Within DFT (r2SCAN), Ti3AsN (#63) is found to have an elastic modulus c44 of 107 GPa, an elastic modulus c55 of 124 GPa and an elastic modulus c66 of 143 GPa.

The point defect Sb_Sn in SnCdAg2Se2S2 (#42) was studied in r2SCAN+rVV10 with HSE06 band edges, where its free-to-bound emission linewidth at 300 K (hole capture in charge state 0) equals 0.28 eV.

Within optB88-vdW, CdI2-type TiCl2 (P-3m1) is found to have a heat of formation of -1.70 eV/atom. When TiCl2 (P-3m1) is measured, the formation enthalpy is -513.8 kJ/mol (298 K).

Within DFT (r2SCAN), a ScIr2/4H-SiC(000-1) Schottky contact is found to have a γ_int of 0.90 J/m².

Within DFT (r2SCAN), Ru4Al3Si (R-3m) is found to have a ruthenium 4d density of states at the Fermi energy per eV per ruthenium atom of 1.09, an aluminum 3p density of states at the Fermi energy per eV per aluminum atom of 0.13 and a silicon 3p density of states at the Fermi energy per eV per silicon atom of 0.12.

Pt(110) grown on RuB2(110) was studied in r2SCAN+rVV10, where its interfacial work of separation equals 4.33 J/m², its shortest film–substrate distance equals 2.10 Å and its contact potential difference (CPD) equals 0.0119 eV.

Within SCAN, BaPdI4O12 (#1) is found to have a lattice constant a of 5.794 Å, a b-axis lattice constant of 7.336 Å, a c lattice constant of 8.040 Å, an angle between the b and c axes of 105.32 degrees, an interaxial angle β of 94.04 degrees and a lattice angle γ of 112.80 degrees.

TiFe4Al8 (I4/mmm) was studied in DFT (r2SCAN), where its heat of formation equals -0.32 eV/atom.

Within DFT (r2SCAN), Y2C electride (#166) is found to have a heat of formation of -0.42 eV/atom.

Within DFT (PBEsol), CdAgBi (P63mc) is found to have a lowest zone-center optical phonon frequency (negative if imaginary) of 36.32 1/cm.

Within r2SCAN+rVV10 with HSE06 band edges, P42/nmc ZrO2(100) on P-3m1 Nd2O2S(0001) (remark: 4f levels left out) is found to have a barrier height for holes going from ZrO2 to Nd2O2S of -1.31 eV and a barrier height for electrons going from Nd2O2S to ZrO2 of 0.49 eV.

Within DFT (r2SCAN), CuSrGe (#187) is found to have a bandwidth of hyperbolic dispersion of 0.38 eV and a ⟨ε_2^inter⟩ (800–2500 nm) of 13.

In2PbK2O6 (#63) was studied in DFT (r2SCAN), where its magnetic moment per atom equals 0.00 μB/atom.

VPbOBr4 (#5) was studied in r2SCAN+U+rVV10, where its in-plane m_e* equals 2.7 m0, its DOS effective mass m_d* of the conduction band equals 8.4 m0, its N_C (300 K) equals 6.1e+20 cm^-3, its splitting between the lowest CB and the next like-spin CB equals 0.02 eV, its m_h* equals 3.4 m0 and its in-plane effective mass of holes equals 4.0 m0.

IrRuSc2 (#123) (in the Sc2RuNi lattice) was studied in LDA (VWN) (remark: doubtful), where its DOS within ~0.2 eV of E_F equals 0.390 states/eV per atom.

Al4RuFe3 (#139) was studied in DFT (r2SCAN), where its density equals 6.09 g/cm^3, its energy above the convex hull of competing phases equals 117 meV/atom, its E_coh equals 4.65 eV/atom and its Fermi-level density of states equals 0.50 per eV per atom.